Computed values

Tm2O2CN2 (P-3m1), at 600 K
functional: DFT (r2SCAN)
upper cut-off frequency enclosing 50% of the integrated spectral thermal conductivity κ(ω): 76 cm⁻¹
upper cut-off frequency enclosing 90% of the integrated spectral thermal conductivity κ(ω): 177 cm⁻¹

BeBa2H6 (P-3m1)
functional: r2SCAN shifted to the HSE06 gap
static refractive index n(0): 2.21
ε_inf: 4.90
real refractive index (589 nm): 2.33
long-wavelength birefringence: 0.066
double refraction for 589 nm light: 0.075
V-number: 14